Calculated properties

r²SCAN+U shifted to the HSE06 gap gives BiMg2FeO6 (R3) a refractive index at 589 nm (across c) of 2.31 and a refractive index at 589 nm (along c) of 2.29.
r²SCAN+rVV10 shifted to the HSE06 gap gives Tl3Bi2CrS6 (C2/m) a refractive index at 589 nm (along b) of 4.00, a refractive index at 589 nm (nearly perpendicular to the bc plane) of 4.05 and a refractive index at 589 nm (at 5° from c) of 4.49.
r²SCAN+rVV10 shifted to the HSE06 gap gives C18H18Cl2N2 (P21/c) a refractive index at 589 nm (along a) of 1.62, a refractive index at 589 nm (along b) of 1.87 and a refractive index at 589 nm (perpendicular to the ab plane) of 2.10.
r²SCAN+rVV10 shifted to the HSE06 gap predicts that C12H12BiBr3N2 (P-1) has a refractive index at 589 nm (at 33° from c) of 1.85, a refractive index at 589 nm (at 37° from b) of 1.96 and a refractive index at 589 nm (at 51° from a) of 2.08.
r²SCAN+rVV10 shifted to the HSE06 gap gives CaB2Se6 (Cmce) a refractive index at 589 nm (along a) of 2.89, a refractive index at 589 nm (along b) of 2.55 and a refractive index at 589 nm (along c) of 2.63.
r²SCAN+rVV10 shifted to the HSE06 gap gives CaCeAc2P4 (P2/m) a refractive index at 589 nm (along b) of 2.87, a refractive index at 589 nm (along a) of 2.97 and a refractive index at 589 nm (perpendicular to the ab plane) of 3.17.
r²SCAN+rVV10 shifted to the HSE06 gap predicts that BaLaCuSe3 (Pnma) has a refractive index at 589 nm (along a) of 3.02, a refractive index at 589 nm (along b) of 2.98 and a refractive index at 589 nm (along c) of 2.92.
r²SCAN shifted to the HSE06 gap gives Zn2BeO3 (Imm2) a refractive index at 589 nm (along a) of 1.88, a refractive index at 589 nm (along b) of 1.90 and a refractive index at 589 nm (along c) of 1.90.
r²SCAN+rVV10 shifted to the HSE06 gap gives FrPb2Cl5 (I4/mcm) a refractive index at 589 nm (across c) of 2.09 and a refractive index at 589 nm (along c) of 2.01.
r²SCAN+rVV10 shifted to the HSE06 gap gives sulfurous dichloride (P21/c) a refractive index at 589 nm (at 23° from c) of 1.70, a refractive index at 589 nm (along b) of 1.98 and a refractive index at 589 nm (at 13° from a) of 2.00.
r²SCAN+rVV10 shifted to the HSE06 gap gives C17H12N2O (P-1) a refractive index at 589 nm (nearly perpendicular to the bc plane) of 1.72, a refractive index at 589 nm (at 47° from b) of 1.84 and a refractive index at 589 nm (at 36° from c) of 2.56.
r²SCAN shifted to the HSE06 gap predicts that CaCdAsH (R-3m) has a refractive index at 589 nm (across c) of 3.55 and a refractive index at 589 nm (along c) of 3.00.